Calculated properties

Q: What does r²SCAN+U give for HfMo2O6 (No. 14)?
A: The net magnetic moment per formula unit is 4.00 μB.

Task: estimate the r²SCAN+U result for Ba3Sn2VO9 (No. 12).
Answer: total spin moment 0.00 μB per formula unit

Task: estimate the rev-vdW-DF2 result for Mn3FeSe4F4 (P3m1) (remark: another spin order may be lower).
Answer: total spin moment per formula unit 14.43 μB

Task: estimate the r2SCAN result for Sc4Te5Se (No. 12).
Answer: total magnetic moment 0.00 μB/formula unit

Q: What does r2SCAN give for MnRhGa2 (No. 123)?
A: The net moment is 0.00 μB/formula unit.

Task: estimate the PBE+SOC result for Cu3Au-type MnZn3 (remark: not the ground state).
Answer: net moment per formula unit 2.57 μB

Q: What does r²SCAN+U give for NiMn2WO6 (No. 146)?
A: The total spin moment per formula unit is 0.00 μB.

Q: What does r2SCAN give for BeO (F-43m)?
A: The net moment per formula unit is 0.00 μB.

Task: estimate the r2SCAN result for perovskite copper selenite.
Answer: total spin moment 1.0 μB per formula unit

Q: What does PBEsol give for ThRuSi2 (Cmcm)?
A: The net magnetic moment is 0.00 μB/formula unit.

Task: estimate the r2SCAN result for V2CrGa (No. 216).
Answer: total spin moment 1.0 μB/formula unit

Q: What does r2SCAN give for V7Ge (No. 229)?
A: The total spin moment is 0.00 μB per formula unit.

Q: What does r2SCAN give for TiTa4C3 (R-3m)?
A: The magnetic moment per formula unit is 0.00 μB.

Q: What does r²SCAN+rVV10 give for BaCdAlF7 (No. 13)?
A: The net moment is 0.00 μB per formula unit.

Task: estimate the r2SCAN result for Ag2ZrTeO6 (No. 148).
Answer: magnetic moment 0.00 μB/formula unit

Task: estimate the HSE06 result for CoMoO(PO4) (No. 15).
Answer: magnetic moment 0.00 μB per formula unit

Q: What does r²SCAN+rVV10 give for CsCl-type CoFe?
A: The magnetic moment is 4.79 μB/formula unit.

Q: What does PBE give for Co2InGe6 (No. 127)?
A: The total spin moment is 0.01 μB per formula unit.

Q: What does optB86b-vdW give for YMn2Zn (No. 160)?
A: The net moment is 0.00 μB/formula unit.

Task: estimate the AM05 result for Ti4CoCu (No. 123).
Answer: net moment 0.15 μB per formula unit

Q: What does PBEsol give for HoIr3B (No. 221) (remark: 4f moments left out)?
A: The magnetic moment is 0.00 μB per formula unit.

Task: estimate the PBE result for titanium disilicide (No. 225).
Answer: magnetic moment 0.33 μB/formula unit

Task: estimate the PBE result for Sc2Fe5C4 (Pbam).
Answer: net moment 0.06 μB/formula unit

Task: estimate the r2SCAN result for Ta2ON2 (No. 73).
Answer: magnetic moment 0.00 μB per formula unit